{"formula": "monoclinic BaReO3Cl3", "sg": "#8", "xc": "r²SCAN+rVV10", "net magnetization [μB/atom]": 0.0}
{"formula": "(11-20) rhombohedral Ga3Al2P3As2 surface", "sg": "#160", "case": "3.9 Å thin film", "xc": "GGA-PBE", "surface IP [eV]": 5.7}